Calculated properties

r²SCAN run on tetragonal Ba2SrAg2 in P4/mbm, No. 127 finished: reflection dip wavelength λ_dip = 480 nm, dip reflectance = 42 %
r²SCAN run on hexagonal Ti6MnSe2 in P-62m, No. 189 finished: DOS at the Fermi level = 0.60 per eV per atom